Computed values

[r2SCAN] Ti5Ga3 (P63/mcm): d ln μ/d ln V of the magnetic moment μ = 1.57, bulk modulus under hydrostatic loading = 125 GPa
[r2SCAN] BaLa5Zn6 (Cmmm): d ln μ/d ln V of the magnetic moment μ = 12.2, bulk modulus under hydrostatic loading = 43.0 GPa
[r2SCAN+U] SrMn3Cr4O12 (Im-3): d ln μ/d ln V of the magnetic moment μ = 0.25, bulk modulus under hydrostatic loading = 217 GPa
[r2SCAN] TiCoCu (Cmcm): d ln μ/d ln V of the magnetic moment μ = 3.60, bulk modulus under hydrostatic loading = 158 GPa
[r2SCAN] CrMnB (C2/m): d ln μ/d ln V of the magnetic moment μ = 3.19, bulk modulus under hydrostatic loading = 171 GPa
[r2SCAN] VMoGe4 (C2/m): d ln μ/d ln V of the magnetic moment μ = 7.65, bulk modulus under hydrostatic loading = 149 GPa
[r2SCAN+U] BaSrNiWO6 (F-43m): d ln μ/d ln V of the magnetic moment μ = -0.02, bulk modulus under hydrostatic loading = 150 GPa
[r2SCAN+rVV10] Ba2NiIr (R3m): d ln μ/d ln V of the magnetic moment μ = -1.51, bulk modulus under hydrostatic loading = 18.5 GPa
[r2SCAN] V5Te4 (C2/m): d ln μ/d ln V of the magnetic moment μ = 0.79, bulk modulus under hydrostatic loading = 50.4 GPa
[r2SCAN+rVV10] Ba2MnScTe5 (Cmc21): d ln μ/d ln V of the magnetic moment μ = 0.22, bulk modulus under hydrostatic loading = 31.5 GPa
[r2SCAN] AgMgPdF6 (C2/c): d ln μ/d ln V of the magnetic moment μ = -0.77, bulk modulus under hydrostatic loading = 44.4 GPa
[r2SCAN] MgNi7 (Fm-3m): d ln μ/d ln V of the magnetic moment μ = 1.16, bulk modulus under hydrostatic loading = 181 GPa
[r2SCAN+U] Y2NiRhO6 (P21/c): d ln μ/d ln V of the magnetic moment μ = 0.57
[r2SCAN] Ti3WAl (C2/m): d ln μ/d ln V of the magnetic moment μ = 3.67, bulk modulus under hydrostatic loading = 138 GPa
[r2SCAN] Hf2TiC2 (Pmmn): d ln μ/d ln V of the magnetic moment μ = 4.33, bulk modulus under hydrostatic loading = 170 GPa
[r2SCAN] W2Fe3Si (P63/mmc): d ln μ/d ln V of the magnetic moment μ = 1.29, bulk modulus under hydrostatic loading = 237 GPa
[r2SCAN] FeZn (P4/mmm): d ln μ/d ln V of the magnetic moment μ = 0.60, bulk modulus under hydrostatic loading = 139 GPa
[r2SCAN] MgNiN (P4/mmm): d ln μ/d ln V of the magnetic moment μ = 0.56, bulk modulus under hydrostatic loading = 125 GPa
[r2SCAN] Sr2Ni2ZrS5 (C2/m): d ln μ/d ln V of the magnetic moment μ = 1.59, bulk modulus under hydrostatic loading = 63.0 GPa
[r2SCAN] Gd2C3 (I-43d): d ln μ/d ln V of the magnetic moment μ = 0.09, bulk modulus under hydrostatic loading = 117 GPa
[r2SCAN] TiMnAu6 (C2/m): d ln μ/d ln V of the magnetic moment μ = 0.18, bulk modulus under hydrostatic loading = 151 GPa
[r2SCAN] Ti6NbPd5 (Immm): d ln μ/d ln V of the magnetic moment μ = 15.3, bulk modulus under hydrostatic loading = 158 GPa
[r2SCAN] La4Y3 (Immm): d ln μ/d ln V of the magnetic moment μ = 1.97, bulk modulus under hydrostatic loading = 27.8 GPa
[r2SCAN] Mn5C2 (C2/c): d ln μ/d ln V of the magnetic moment μ = 1.11, bulk modulus under hydrostatic loading = 137 GPa